When Ba6PSe2Br3 (space group C2/m) is calculated with r2SCAN+rVV10, the energy above hull is 0.0 meV/atom, the cohesive energy is 4.31 eV/atom, the states at Fermi level is 0.34 per eV per atom, the unenhanced Sommerfeld coefficient is 9.7 mJ/(mol K²) and the density is 4.85 g/cm³.

When Zr7Pt3 (space group P6_3mc) is calculated with r²SCAN, the energy above hull is 6 meV/atom, the cohesive energy is 6.43 eV/atom, the states at Fermi level is 1.04 per eV per atom, the unenhanced Sommerfeld coefficient is 24.6 mJ/(mol K²), the density is 9.39 g/cm³ and the formation energy with spin-orbit coupling is -0.749 eV/atom.

When CoRu3As8 (space group P2/m) is calculated with r²SCAN, the energy above hull is 14 meV/atom, the cohesive energy is 4.28 eV/atom, the states at Fermi level is 0.09 per eV per atom, the unenhanced Sommerfeld coefficient is 2.6 mJ/(mol K²) and the density is 8.07 g/cm³.

We ran r²SCAN on La8RhAg2 (space group C2/m) and found that its energy above hull is 41 meV/atom, its cohesive energy is 4.11 eV/atom, its states at Fermi level is 0.97 per eV per atom, its unenhanced Sommerfeld coefficient is 25.2 mJ/(mol K²) and its density is 6.98 g/cm³.

When VRh6Ge (space group P4/mmm) is calculated with r²SCAN, the energy above hull is 40 meV/atom, the cohesive energy is 5.50 eV/atom, the states at Fermi level is 0.62 per eV per atom, the unenhanced Sommerfeld coefficient is 11.68 mJ/(mol K²) and the density is 11.3 g/cm³.

When MgHf2Sn (space group P4/mmm) is calculated with r²SCAN, the energy above hull is 102 meV/atom, the cohesive energy is 4.61 eV/atom, the states at Fermi level is 0.69 per eV per atom, the unenhanced Sommerfeld coefficient is 6.48 mJ/(mol K²), the density is 9.82 g/cm³ and the formation energy with spin-orbit coupling is -0.186 eV/atom.

We ran r²SCAN on RhSnSb (space group P2_1/c) and found that its energy above hull is 69 meV/atom, its cohesive energy is 4.14 eV/atom, its states at Fermi level is 0.48 per eV per atom, its unenhanced Sommerfeld coefficient is 3.42 mJ/(mol K²), its density is 8.75 g/cm³ and its formation energy with spin-orbit coupling is -0.384 eV/atom.

When La4SbTe2S (space group P2/m) is calculated with r2SCAN+rVV10, the energy above hull is 38 meV/atom, the cohesive energy is 5.38 eV/atom, the states at Fermi level is 0.49 per eV per atom, the unenhanced Sommerfeld coefficient is 9.20 mJ/(mol K²), the density is 6.28 g/cm³ and the formation energy with spin-orbit coupling is -1.903 eV/atom.

We ran r²SCAN on HfMnB4 (space group Pbam) and found that its energy above hull is 35 meV/atom, its cohesive energy is 6.40 eV/atom, its states at Fermi level is 0.23 per eV per atom, its unenhanced Sommerfeld coefficient is 3.24 mJ/(mol K²), its density is 8.75 g/cm³ and its formation energy with spin-orbit coupling is -0.668 eV/atom.

We ran r²SCAN on YPt8Sb2 (space group C2/m) and found that its energy above hull is 83 meV/atom, its cohesive energy is 5.48 eV/atom, its states at Fermi level is 0.49 per eV per atom, its unenhanced Sommerfeld coefficient is 12.6 mJ/(mol K²), its density is 15.6 g/cm³ and its formation energy with spin-orbit coupling is -0.467 eV/atom.

We ran r²SCAN on Zr4FeCo (space group I422) and found that its energy above hull is 81 meV/atom, its cohesive energy is 5.43 eV/atom, its states at Fermi level is 0.75 per eV per atom, its unenhanced Sommerfeld coefficient is 10.62 mJ/(mol K²) and its density is 7.08 g/cm³.

We ran r²SCAN on RhPd2Cu5 (space group I4/mmm) and found that its energy above hull is 61 meV/atom, its cohesive energy is 4.17 eV/atom, its states at Fermi level is 0.61 per eV per atom, its unenhanced Sommerfeld coefficient is 11.52 mJ/(mol K²) and its density is 10.34 g/cm³.

When LiRuGa2 (space group Fm-3m) is calculated with r²SCAN, the energy above hull is 50 meV/atom, the cohesive energy is 3.74 eV/atom, the states at Fermi level is 0.39 per eV per atom, the unenhanced Sommerfeld coefficient is 3.64 mJ/(mol K²) and the density is 7.61 g/cm³.

When Zr3PN (space group Cmcm) is calculated with r²SCAN, the energy above hull is 0.0 meV/atom, the cohesive energy is 6.60 eV/atom, the states at Fermi level is 0.33 per eV per atom, the unenhanced Sommerfeld coefficient is 3.95 mJ/(mol K²) and the density is 6.59 g/cm³.

When MoPt (space group Amm2) is calculated with r²SCAN, the energy above hull is 77 meV/atom, the cohesive energy is 5.93 eV/atom, the states at Fermi level is 0.71 per eV per atom, the unenhanced Sommerfeld coefficient is 3.34 mJ/(mol K²), the density is 15.88 g/cm³ and the formation energy with spin-orbit coupling is -0.264 eV/atom. Measurements on MoPt (phase not stated) find a density of 15.7 g/cm³ (approximate).

When Zr2MoZn (space group P4/mmm) is calculated with r²SCAN, the energy above hull is 25 meV/atom, the cohesive energy is 4.81 eV/atom, the states at Fermi level is 0.91 per eV per atom, the unenhanced Sommerfeld coefficient is 8.60 mJ/(mol K²) and the density is 7.66 g/cm³.

We ran r²SCAN on SrSc2Ga4 (space group Immm) and found that its energy above hull is 86 meV/atom, its cohesive energy is 3.59 eV/atom, its states at Fermi level is 0.54 per eV per atom, its unenhanced Sommerfeld coefficient is 8.82 mJ/(mol K²) and its density is 4.93 g/cm³.

We ran r²SCAN on Ti2Ta4Si3C3 (space group C2/c) and found that its energy above hull is 77 meV/atom, its cohesive energy is 7.19 eV/atom, its states at Fermi level is 0.45 per eV per atom, its unenhanced Sommerfeld coefficient is 12.8 mJ/(mol K²), its density is 9.75 g/cm³ and its formation energy with spin-orbit coupling is -0.687 eV/atom.

We ran r²SCAN on TaMnRuIr (space group F-43m) and found that its energy above hull is 0.0 meV/atom, its cohesive energy is 6.71 eV/atom, its states at Fermi level is 0.12 per eV per atom, its unenhanced Sommerfeld coefficient is 1.12 mJ/(mol K²), its density is 14.64 g/cm³ and its formation energy with spin-orbit coupling is -0.562 eV/atom.

When Ti4Rh3Ir (space group P4/mmm) is calculated with r²SCAN, the energy above hull is 27 meV/atom, the cohesive energy is 6.10 eV/atom, the states at Fermi level is 1.12 per eV per atom, the unenhanced Sommerfeld coefficient is 21.12 mJ/(mol K²), the density is 9.75 g/cm³ and the formation energy with spin-orbit coupling is -0.825 eV/atom.

We ran r²SCAN on MgFe6P4 (space group P-6m2) and found that its energy above hull is 41 meV/atom, its cohesive energy is 4.31 eV/atom, its states at Fermi level is 0.44 per eV per atom, its unenhanced Sommerfeld coefficient is 11.6 mJ/(mol K²) and its density is 6.08 g/cm³.

We ran r²SCAN on Ba3MgAg3 (space group C2/m) and found that its energy above hull is 16 meV/atom, its cohesive energy is 2.58 eV/atom, its states at Fermi level is 0.66 per eV per atom, its unenhanced Sommerfeld coefficient is 10.85 mJ/(mol K²) and its density is 5.24 g/cm³.

We ran r²SCAN on FeRh3Ga4 (space group P4/mmm) and found that its energy above hull is 55 meV/atom, its cohesive energy is 4.58 eV/atom, its states at Fermi level is 0.31 per eV per atom, its unenhanced Sommerfeld coefficient is 5.76 mJ/(mol K²) and its density is 10 g/cm³.

We ran r²SCAN on Ba3Au4Ge4 (space group Immm) and found that its energy above hull is 21 meV/atom, its cohesive energy is 3.85 eV/atom, its states at Fermi level is 0.50 per eV per atom, its unenhanced Sommerfeld coefficient is 12.9 mJ/(mol K²), its density is 8.78 g/cm³ and its formation energy with spin-orbit coupling is -0.650 eV/atom.